With DFT (r2SCAN), we obtain for CuRh5Ni6 [Cmmm, no. 65] a magnetisation of 0.79 T and a spin polarisation at Fermi level of -47 %. With DFT (r2SCAN), we obtain for Pd6NiMg [P4/mmm, no. 123] a magnetisation of 0.22 T. With r2SCAN+U+rVV10, we obtain for RbTlV2Cl8 [R-3] a magnetisation of 0.13 T. Calculations on TaPu2Ca3N6 [C2/m, no. 12] with DFT (r2SCAN) yield a magnetisation of 0.62 T and a spin polarisation at Fermi level of 94 %. Calculations on V2Pd2C [R-3m] with DFT (r2SCAN) yield a magnetisation of 0.066 T and a spin polarisation at Fermi level of 12 %. Calculations on TiMn7Ca4Sr4O24 [Cm, no. 8] with r2SCAN+U yield a magnetisation of 0.081 T. With DFT (r2SCAN), we obtain for Mn3V17Si12 [Amm2, no. 38] a magnetisation of 0.14 T and a spin polarisation at Fermi level of 11 %. Experimentally, PtNi (disordered, Fm-3m) has a saturation moment per atom of 0.25 μB (disordered, vibrating sample magnetometer). With DFT (r2SCAN), we obtain for PtNi [P-6m2, no. 187] a magnetisation of 0.52 T and a spin polarisation at Fermi level of -69 %. Calculations on Ba6Ag2Ga [Fmmm] with r2SCAN+rVV10 yield a magnetisation of 0.001 T and a spin polarisation at Fermi level of 2 %. With DFT (r2SCAN), we obtain for Co5NbTi6 [Immm, no. 71] a magnetisation of 0.18 T and a spin polarisation at Fermi level of 35 %. Calculations on RbFr4Br4 [I4/m, no. 87] with r2SCAN+rVV10 yield a magnetisation of 0.020 T and a spin polarisation at Fermi level of 56 %. With DFT (r2SCAN), we obtain for PtCo2 [Cm, no. 8] a magnetisation of 1.31 T and a spin polarisation at Fermi level of -64 %. Calculations on Ca5Pd2Ge [I4/mcm] with DFT (r2SCAN) yield a magnetisation of 0.029 T and a spin polarisation at Fermi level of 22 %. Calculations on Mg5Y2La [I4/mmm, no. 139] with DFT (r2SCAN) yield a magnetisation of 0.025 T and a spin polarisation at Fermi level of 29 %. Calculations on Pt2Ni2V [C2/m, no. 12] with DFT (r2SCAN) yield a magnetisation of 0.14 T and a spin polarisation at Fermi level of -47 %. Calculations on NASICON Ti2P3O12 with DFT (r2SCAN) yield a magnetisation of 0.050 T and a spin polarisation at Fermi level of -92 %. With DFT (r2SCAN), we obtain for MnNpO6H2 [P-1, no. 2] a magnetisation of 0.44 T. With DFT (r2SCAN), we obtain for Zn3NiNb2 [P6_3/mmc, no. 194] a magnetisation of 0.15 T and a spin polarisation at Fermi level of -26 %. With DFT (r2SCAN), we obtain for Al2CoZr6 [P-62m, no. 189] a magnetisation of 0.078 T and a spin polarisation at Fermi level of -12 %. Calculations on Co3SrP2 [C2/m, no. 12] with DFT (r2SCAN) yield a magnetisation of 0.31 T and a spin polarisation at Fermi level of 41 %. With DFT (r2SCAN), we obtain for ZnCo2CrN [P4/mmm, no. 123] a magnetisation of 0.88 T and a spin polarisation at Fermi level of 29 %. With DFT (r2SCAN), we obtain for Sn6Ti5Sc5 [Amm2, no. 38] a magnetisation of 0.18 T and a spin polarisation at Fermi level of -17 %. Calculations on BaSrNiF6 [P-31c] with r2SCAN+U yield a magnetisation of 0.15 T. With DFT (r2SCAN), we obtain for Ce5CuSn3 [P63/mcm] a magnetisation of 0.31 T and a spin polarisation at Fermi level of 92 %. Calculations on Sr4CaFe5O15 [P4/m] with r2SCAN+U yield a magnetisation of 0.83 T and a spin polarisation at Fermi level of 99 %. With r2SCAN+rVV10, we obtain for OsCuTlBr6 [P312, no. 149] a magnetisation of 0.087 T and a spin polarisation at Fermi level of -100 %. Calculations on PdBa4SeBr2 [P2/m, no. 10] with r2SCAN+rVV10 yield a magnetisation of 0.060 T and a spin polarisation at Fermi level of 35 %. Calculations on Pd4La8O21 [P6_3cm, no. 185] with DFT (r2SCAN) yield a magnetisation of 0.051 T and a spin polarisation at Fermi level of -90 %. Calculations on ScNbCo4 [F-43m] with DFT (r2SCAN) yield a magnetisation of 0.64 T and a spin polarisation at Fermi level of 12 %. Calculations on EuSiF6 [R-3m, no. 166] with DFT (r2SCAN) yield a magnetisation of 0.87 T. Calculations on Ir2RhNpB2 [Cmmm, no. 65] with DFT (r2SCAN) yield a magnetisation of 0.55 T and a spin polarisation at Fermi level of 17 %. Calculations on CoMnGe4 [I4/m, no. 87] with DFT (r2SCAN) yield a magnetisation of 0.12 T and a spin polarisation at Fermi level of 34 %.